trigonal In4NP2Bi [P3m1]; PET-MAD-S 1.6 (machine-learned potential); unit-cell volume: 203.6 Å³; number of atoms in the cell: 8; volume per atom: 25.44 Å³
trigonal ordered Hf0.5Zr0.5Ni2 [P-3m1]; HSE; unit-cell volume (12 atoms): 163.7 Å³; volume per atom: 13.64 Å³
Mn3Ni12Sb [P4/mmm]; r²SCAN; unit-cell volume (Z = 1): 184.8 Å³
tetragonal MgPd3 [I4/mmm]; PET-MAD-S 1.6 (machine-learned potential); unit-cell volume (8 atoms): 122.0 Å³
monoclinic Li2TaVO6 [C2/m]; DFT-LDA; unit-cell volume (Z = 4): 423.8 Å³
SrLaZr2O6 [I-42m]; GGA-PBEsol; unit-cell volume: 273.9 Å³; number of formula units Z: 2
monoclinic SnGeSi4 [Cm]; MACE-MPA-0 (machine-learned potential); unit-cell volume: 593.7 Å³; number of atoms in the cell: 24
orthorhombic Ti3Cu5 [Fmmm]; r²SCAN; unit-cell volume: 433.0 Å³; number of formula units Z: 4
orthorhombic Ta8Pt [Fmmm]; r²SCAN; unit-cell volume (36 atoms): 632.8 Å³
orthorhombic BiGaS3 [Ama2]; r2SCAN+rVV10; unit-cell volume (20 atoms): 511.0 Å³; volume per atom: 25.55 Å³
orthorhombic HfS2 [Pca21]; PET-OMat-S (machine-learned potential); unit-cell volume (Z = 4): 238.5 Å³; volume per atom: 19.87 Å³
tetragonal Zn2SnSe4 [P-42m]; PBEsol+U; unit-cell volume (Z = 1): 172.0 Å³
η-AuSn4 [Ccce]; HSE; unit-cell volume: 506.0 Å³; number of formula units Z: 4
Mg2NiO4 [Cmmm]; r2SCAN+U; unit-cell volume: 139.9 Å³; number of atoms in the cell: 14
rhombohedral La2MgNiO6 [R-3]; r2SCAN+U+rVV10; unit-cell volume (hexagonal axes): 338.7 Å³; number of atoms in the cell: 30
CsTi2ICl4 [Cmmm]; r2SCAN+U+rVV10; unit-cell volume (Z = 2): 479.4 Å³; volume per atom: 29.96 Å³
trigonal BaPbBi4NiTiSi12O36 [P312]; r²SCAN; unit-cell volume: 739.8 Å³; number of formula units Z: 1; volume per atom: 13.21 Å³
tetragonal TiSe2 [P42/mnm]; GFN1-xTB (tight binding) (remark: doubtful: it relaxed to a cell whose proportions differ from the given one's by over 8%); unit-cell volume: 126.5 Å³; number of formula units Z: 2
monoclinic Ge3Se2I2 [C2/m]; r2SCAN+rVV10; unit-cell volume: 401.0 Å³; number of formula units Z: 2; volume per atom: 28.64 Å³
rhombohedral PtNi2In4 [R-3m]; r²SCAN; unit-cell volume (hexagonal axes, Z = 3): 405.0 Å³
Ba2Cu3O6 [P42212]; r²SCAN; unit-cell volume: 338.4 Å³; number of atoms in the cell: 22; volume per atom: 15.38 Å³
hexagonal ScBi [P63/mmc]; r2SCAN+rVV10; unit-cell volume (4 atoms): 109.1 Å³
tetragonal YFeIrSi2 [I-4m2]; r²SCAN; unit-cell volume: 156.5 Å³; number of formula units Z: 2; volume per atom: 15.65 Å³
tetragonal Li2BaSe2 [I4/mmm]; MACE-MPA-0 (machine-learned potential); unit-cell volume: 234.8 Å³; number of formula units Z: 2; volume per atom: 23.48 Å³
trigonal BaMgHg2Al2 [P-3m1]; HSE; unit-cell volume (6 atoms): 150.6 Å³
monoclinic Ti8ON3 [C2/m]; r²SCAN; unit-cell volume: 294.5 Å³; number of formula units Z: 2
triclinic C18H22P2O4 [P-1]; HSE06+D3; unit-cell volume (Z = 1): 461.8 Å³
Ti4Si2CN [P-3m1]; PET-MAD-S 1.6 (machine-learned potential); unit-cell volume: 101.2 Å³; number of formula units Z: 1
trigonal MgMn2O8 [P-3m1]; HSE06+D3 (remark: doubtful: it relaxed to a cell whose proportions differ from the given one's by over 8%); unit-cell volume (11 atoms): 162.8 Å³; volume per atom: 14.80 Å³
tetragonal ScNb2Al4 [I4/mmm]; optB88-vdW; unit-cell volume: 251.1 Å³; number of formula units Z: 2
rhombohedral CsRhS2 [R3m]; BEEF-vdW; unit-cell volume (hexagonal axes): 279.6 Å³; number of atoms in the cell: 12; volume per atom: 23.30 Å³
hexagonal In6GeS [P-6m2]; GGA-PBE; unit-cell volume (Z = 1): 255.1 Å³